## CsPdS<sub>2</sub>O<sub>8</sub> [P-1, #2]
r2SCAN results
electrons per atom (filled shells, Cs 5p): 6.0
band centre from the valence band top (filled shells, Cs 5p): -5.57 eV
electrons per atom (filled shells, Pd 4d): 8.3
band centre from the valence band top (filled shells, Pd 4d): -2.05 eV
electrons per atom (filled shells, S 3p): 1.2
band centre from the valence band top (filled shells, S 3p): -6.29 eV

## In<sub>4</sub>Ir<sub>4</sub>Gd<sub>16</sub>O [F-43m, #216]
r2SCAN results
formation energy: -0.81 eV/atom

## PtBiS [P2<sub>1</sub>3, #198]
HSE06 results
calculated band gap: 0.00 eV

## Sc4Pb2N [I4/mmm]
r2SCAN results
mean Bader basin volume (Sc): 12.2 Å³
mean Bader basin volume (Pb): 41.7 Å³
mean Bader basin volume (N): 14.5 Å³

## VZrAs<sub>2</sub> [P6<sub>3</sub>mc, #186]
SevenNet-l3i5 (machine-learned potential) results
remark: not the ground state
formation energy: -0.72 eV/atom

## SrCa3Sn2 [Pmc21], (010) surface, ending in Sr over Sn
r2SCAN results
outer atoms move out from slab middle (Sr): -0.15 Å

## FePaP<sub>2</sub>O<sub>8</sub> [P-1, #2]
r²SCAN+U results
electron density of states mass: 30 m_e
effective density of conduction states at 300 K: 4e+21 per cm³
distance to the next conduction band of its spin: 0.32 eV
hole density of states mass: 29 m_e
effective density of valence states at 300 K: 3.8e+21 per cm³
distance to the next valence band of its spin: 0.82 eV

## SbAsTe<sub>3</sub> [Pnma, #62]
r²SCAN+rVV10 results
field gradient Vzz (Sb): 4.65 ×10²¹ V/m²
field gradient's asymmetry (Sb): 0.67
quadrupole coupling size (Sb): 61.0 MHz
highest NQR line (Sb): 17.0 MHz
field gradient Vzz (As): -6.69 ×10²¹ V/m²
field gradient's asymmetry (As): 0.03